potassium yttrium zinc telluride (KYZnTe3) (Cmcm, #63); r²SCAN+rVV10; principal component of the electric field gradient at the potassium site -0.27 ×10²¹ V/m²; K quadrupolar asymmetry parameter ηQ 0.08; magnitude of CQ(K) 0.387 MHz; highest NQR transition frequency for K 0.194 MHz; principal component of the electric field gradient at the yttrium site 3.60 ×10²¹ V/m²; Y quadrupolar asymmetry parameter ηQ 0.23
lithium copper chloride (Li3CuCl4) (R3m, #160); PET-MAD-S 1.6+D3(BJ) (machine-learned potential); bulk modulus B0 33 GPa
europium hafnium sulfide (EuHfS3) (Pnma, #62), (1 0 0) slab, 14.1 Å thin film; r2SCAN; maximum atom-resolved spin moment 6.855 μB
Hf3TiSe7Te (P3m1); PBEsol+DMFT; highest long-lived on-site d-electron moment in the paramagnetic (PM) phase 0.077 μB; max. d-shell μ_inst 1.497 μB; quasiparticle mass enhancement factor m*/mb 1.125
chromium titanium oxide (Cr2Ti6O15) (P-1, #2); r²SCAN+U; chromium 3d occupation number per atom 4.1; Cr 3d-band center vs. VBM (occupied states) -2.53 eV; titanium 3d occupation number per atom 1.8; Ti 3d-band center vs. VBM (occupied states) -4.47 eV; oxygen 2p occupation number per atom 4.9; O 2p-band center vs. VBM (occupied states) -3.69 eV
silver phosphide (Ag3P11) (Cm, #8); r2SCAN; Raman shift Δν̃ of the most intense peak 390 1/cm; percentage contribution of the strongest mode to the total integrated Raman intensity 15; absolute Raman scattering efficiency of the strongest line 3800 ×10⁻⁹ per cm per sr; differential Raman cross section per unit volume summed over all lines 25000 ×10⁻⁹ per cm per sr; average electronic dielectric constant 10.53
SrWO2N (P1, #1); HSE06; theoretical band gap 0.0 eV
K2CuO9H13 (P-1, #2); a learned potential, on a structure that the potential relaxed and DFT didn't; MLIP-relaxed volume (no DFT relaxation) 10.64 A^3/atom; MLIP formation energy (MLIP-relaxed structure, no DFT relaxation) -1.149 eV/atom; ML-potential decomposition energy (negative if stable, structure relaxed by the potential and not by DFT) 45 meV atom⁻¹